Calculated properties

lithium rhodium germanide LiRh3Ge6 (space group P-3m1, trigonal) / r2SCAN / principal plasma energy ratio ħω_p,mid/ħω_p,max: 1 / solar absorptance of a flat surface: 38 % / luminous transmittance in daylight (10 nm film): 32 % / localised surface plasmon Q factor (−ε1/ε2) for 633 nm light: 0.36 / R at 633 nm: 57 % / difference in %R between polarizations (λ = 633 nm): 0 points
MoO2 (molybdenum dioxide) (space group Pnma, orthorhombic) / r2SCAN / principal plasma energy ratio ħω_p,mid/ħω_p,max: 0.28 / solar absorptance of a flat surface: 64 % / luminous transmittance in daylight (200 nm film): 3 % / localised surface plasmon Q factor (−ε1/ε2) for 555 nm light: 0.00 / R at 555 nm: 30 % / difference in %R between polarizations (λ = 555 nm): 22 points
As2Se (space group P-3m1, trigonal) / r²SCAN+D4 (remark: only rough, in a semimetal) / principal plasma energy ratio ħω_p,mid/ħω_p,max: 1
palladium telluride Pd7Te (space group Fm-3m, cubic) / r2SCAN / principal plasma energy ratio ħω_p,mid/ħω_p,max: 1 / solar absorptance of a flat surface: 34 % / luminous transmittance in daylight (10 nm film): 20 % / localised surface plasmon Q factor (−ε1/ε2) for 633 nm light: 0.42 / R at 633 nm: 66 % / difference in %R between polarizations (λ = 633 nm): 0 points